{"formula": "La₄GeTe₃", "sg": "I4/mmm, No. 139", "xc": "r2SCAN+rVV10", "volume [Å³/atom]": 33.1}
{"formula": "SrB₂PtO₆", "sg": "R3̄, No. 148", "case": "pressurized to 2 GPa", "xc": "HLE16", "calculated band gap [eV]": 2.22}
{"formula": "PuPd2PH", "sg": "Cmcm", "xc": "r2SCAN", "sizes of spin moments (with spin-orbit coupling, Pu) [μB]": 4.63}
{"formula": "MgRhPt₆", "sg": "P4/mmm, No. 123", "xc": "r2SCAN", "field gradient Vzz (Mg) [×10²¹ V/m²]": -0.19, "field gradient's asymmetry (Mg)": 0.00, "quadrupole coupling size (Mg) [MHz]": 0.935, "highest NQR line (Mg) [MHz]": 0.280, "field gradient Vzz (Rh) [×10²¹ V/m²]": 4.16, "field gradient's asymmetry (Rh)": 0.00}
{"formula": "CaPtP", "sg": "Pmc2₁, No. 26", "case": "(110) surface plane, 7.7 Å thick film", "xc": "r2SCAN+D3(BJ)", "remark": "doubtful: the gap is so narrow that the bands may be crossed or inverted", "calculated smallest direct gap [eV]": 0.154}
{"formula": "AgCd2AlS4", "sg": "I-42m", "case": "Fe on Al's site", "xc": "DD-RSH-CAM", "transition level above valence band (0/-1) [eV]": 1.95, "transition level below conduction band (0/-1) [eV]": 1.18}
{"formula": "Rb₂Rh(IO₃)₆", "sg": "R3̄, No. 148", "xc": "r2SCAN", "mean Bader charge (Rb) [e]": 0.90, "mean Bader charge (Rh) [e]": 1.73, "mean Bader charge (I) [e]": 2.67, "mean Bader charge (O) [e]": -1.09}
{"formula": "Mg₃Pt₁₂Bi", "sg": "P4/mmm, No. 123", "xc": "r2SCAN", "reflectance (450 nm) [%]": 59, "reflectance (550 nm) [%]": 64, "reflectance (633 nm) [%]": 64, "reflectance (650 nm) [%]": 64}